{"compound": "Co2VSn", "space_group": "Fm-3m", "method": "DFT-PBEsol", "magnetic moment [μB/formula unit]": 3.0}
{"compound": "Zr6FeGa2", "space_group": "P-62m", "method": "DFT-r2SCAN", "net moment per formula unit [μB]": 0.00}
{"compound": "Sr3RuFe2Se9", "space_group": "P-3m1", "method": "DFT (LDA)", "remark": "another spin order may be lower", "total magnetic moment [μB per formula unit]": 4.80}
{"compound": "Ca4Ga2As2S3", "space_group": "R-3m", "method": "DFT-PBEsol", "total spin moment [μB per formula unit]": 0.00}
{"compound": "Cr3MnSe8", "space_group": "R-3m", "method": "r2SCAN-L", "magnetic moment per formula unit [μB]": 9.80}
{"compound": "Ba2UTiO6", "space_group": "Immm", "method": "r2SCAN+U", "remark": "the magnetic order is undecided", "total magnetization per formula unit [μ_B]": 2.0}
{"compound": "HBO2", "space_group": "Cmc2_1", "method": "r2SCAN+rVV10", "magnetic moment per formula unit [μB]": 0.00}
{"compound": "Cu2BeSiSe4", "space_group": "I-4", "method": "DFT-r2SCAN", "magnetic moment [μB/formula unit]": 0.00}
{"compound": "FeNi2MgN", "space_group": "P4/mmm", "method": "DFT-PBEsol", "remark": "another spin order may be lower", "total spin moment [μB/formula unit]": 1.12}
{"compound": "Pb2O(CO3)", "space_group": "C2/m", "method": "r2SCAN+rVV10", "total magnetization per formula unit [μ_B]": 0.00}
{"compound": "SiAs", "space_group": "R3m", "method": "HSE06+D3", "magnetic moment per formula unit [μB]": 0.00}
{"compound": "RbNbBr8", "space_group": "I-4m2", "method": "HSEsol", "total magnetic moment [μB/formula unit]": 0.00}
{"compound": "Ba3MnSb2O9", "space_group": "P-3m1", "method": "r2SCAN+U", "magnetic moment [μB/formula unit]": 0.00}
{"compound": "Hf2VPt", "space_group": "Fm-3m", "method": "HSEsol", "remark": "another spin order may be lower", "total spin moment [μB/formula unit]": 1.42}
{"compound": "CoPO3F", "space_group": "Cmc2_1", "method": "r2SCAN+U+rVV10", "total spin moment [μB/formula unit]": 0.00}
{"compound": "V2O3F", "space_group": "C2/m", "method": "DFT-r2SCAN", "magnetic moment [μB/formula unit]": 3.0}
{"compound": "Mg4MnSe2Te3", "space_group": "Imm2", "method": "vdW-DF2", "remark": "not the ground state", "total magnetic moment [μB/formula unit]": 5.0}
{"compound": "Cs2AgGaBr6", "space_group": "P4/mmm", "method": "HSEsol", "net magnetic moment [μB/formula unit]": 0.00}
{"compound": "La3Ni3Si7", "space_group": "Amm2", "method": "DFT-PBE", "total magnetic moment per formula unit [μB]": 0.00}
{"compound": "ThIr2Zn2", "space_group": "I4/mmm", "method": "DFT-r2SCAN", "magnetic moment per formula unit [μB]": 0.00}
{"compound": "Cs2NaMoCl6 double perovskite", "space_group": "Fm-3m", "method": "r2SCAN+rVV10", "magnetic moment [μB/formula unit]": 0.00}
{"compound": "PtCoAl2", "space_group": "P4/mmm", "method": "DFT-PBE", "total spin moment [μB/formula unit]": 0.77}
{"compound": "La3Fe4Si2B2I", "space_group": "I-4m2", "method": "DFT-r2SCAN", "remark": "the magnetic order is undecided", "net moment [μB/formula unit]": 7.05}
{"compound": "Y3Ga11", "space_group": "Immm", "method": "DFT-r2SCAN", "magnetic moment per formula unit [μB]": 0.00}
{"compound": "NaTaW2Si6N12", "space_group": "P-62m", "method": "DFT-r2SCAN", "net moment [μB/formula unit]": 0.00}
{"compound": "Sc3CoGe3", "space_group": "C2/m", "method": "DFT-r2SCAN", "remark": "the magnetic order is undecided", "net magnetic moment [μB/formula unit]": 0.00}
{"compound": "CdGa9Sb9Se", "space_group": "R3m", "method": "HSE06+D3", "magnetic moment per formula unit [μB]": 0.00}
{"compound": "MnNi3", "space_group": "P6_3/mmc", "method": "rev-vdW-DF2", "magnetic moment [μB/formula unit]": 4.88}
{"compound": "Nb2MnAl3", "space_group": "P6_3/mmc", "method": "DFT-r2SCAN", "magnetic moment [μB per formula unit]": 0.00}
{"compound": "BaGe2O4", "space_group": "P-1", "method": "DFT-r2SCAN", "total magnetic moment per formula unit [μB]": 0.00}
{"compound": "Sr2Mg2MnF10", "space_group": "C2/m", "method": "PBE+U", "total magnetic moment per formula unit [μB]": 0.00}
{"compound": "T′-Pr2CuO4", "space_group": "I4/mmm", "method": "DFT-r2SCAN", "remark": "other calculations of this phase find no net moment", "net moment [μB/formula unit]": 3.79}